Calculated properties

Calculations on the O_i–Al_Ga center in β-Ga2O3 with HSE06 yield a complex binding energy for Fermi level in the middle of the gap (isolated defects minus complex) of 0.12 eV, a complex binding energy for Fermi level at the conduction band minimum (isolated defects minus complex) of 0.19 eV and a complex binding energy for neutral defects (isolated defects minus complex) of 0.12 eV.

Calculations on the Si_Al–Mg_Al center in sapphire (Al2O3) with PBE0 yield a complex binding energy for Mg_Al[0] + Si_Al[+] -> (Mg_Al-Si_Al)[+] (isolated defects minus complex) of 0.22 eV, a complex binding energy for Mg_Al[−] + Si_Al[+] -> (Mg_Al-Si_Al)[0] (isolated defects minus complex) of 0.55 eV and a complex binding energy for Mg_Al[−] + Si_Al[−] -> (Mg_Al-Si_Al)[2−] (isolated defects minus complex) of -0.07 eV.

Calculations on the V_Hf–W_Hf center in monoclinic HfO2 with r2SCAN (remark: the host may rearrange around W_Hf–v_Hf(+1); W_Hf–v_Hf can rearrange into a lower defect; the host may rearrange around v_Hf(-1)) yield a complex binding energy for W_Hf[2+] + V_Hf[−] -> (W_Hf-V_Hf)[+] (isolated defects minus complex) of 0.91 eV.

With HSE06, we obtain for the Mg_Ga–Ca_Ga center in hexagonal GaN (remark: the host may rearrange around Ca_Ga–Mg_Ga(+1)) a complex binding energy for Ca_Ga[+] + Mg_Ga[0] -> (Ca_Ga-Mg_Ga)[+] (isolated defects minus complex) of 0.74 eV.

With HSE06, we obtain for Be on Si's site next to interstitial F in 4H-SiC (space group P63mc) (remark: the host may rearrange around Be_Si–F_i(+1); Be_Si–F_i can rearrange into a lower defect) a complex binding energy for Fermi level at the valence band maximum (isolated defects minus complex) of 2.66 eV.

With HSE06, we obtain for the V_Hf–Si_Hf center in HfSiO4 (space group No. 141) (remark: Si_Hf–v_Hf(-4) may not be converged; v_Hf(-4) may not be converged) a complex binding energy for Si_Hf[0] + V_Hf[4−] -> (Si_Hf-V_Hf)[4−] (isolated defects minus complex) of 3.28 eV.

With r2SCAN, we obtain for the Mg_Zr–C_O center in monoclinic ZrO2 (remark: the host may rearrange around C_O(+4)) a complex binding energy for C_O[4+] + Mg_Zr[2−] -> (C_O-Mg_Zr)[2+] (isolated defects minus complex) of 3.16 eV.

Calculations on the H_i–C_O center in bixbyite In2O3 with PBE0 (remark: C_O–H_i(+7) may not be converged; C_O(+6) may not be converged) yield a complex binding energy for C_O[6+] + H_i[+] -> (C_O-H_i)[7+] (isolated defects minus complex) of -1.51 eV.

Calculations on the F_O–Al_Si center in α-quartz SiO2 (space group No. 154) with PBE0 yield a complex binding energy for Al_Si[0] + F_O[+] -> (Al_Si-F_O)[+] (isolated defects minus complex) of 0.93 eV, a complex binding energy for Al_Si[−] + F_O[+] -> (Al_Si-F_O)[0] (isolated defects minus complex) of 2.18 eV and a complex binding energy for Al_Si[−] + F_O[−] -> (Al_Si-F_O)[2−] (isolated defects minus complex) of -0.91 eV.

With HSE06, we obtain for the N_Te–Cl_Te center in ZnTe (space group No. 216) (remark: the host may rearrange around Cl_Te–N_Te(-2); the host may rearrange around Cl_Te(-1)) a complex binding energy for Fermi level at the conduction band minimum (isolated defects minus complex) of -0.01 eV.